Computed values

According to r²SCAN with HSE06 band edges, Ta replacing Hf in HfRbF₅ in Cmce has a unpaired electrons (charge +1) of 0.00 and a unpaired electrons (charge 0) of 1.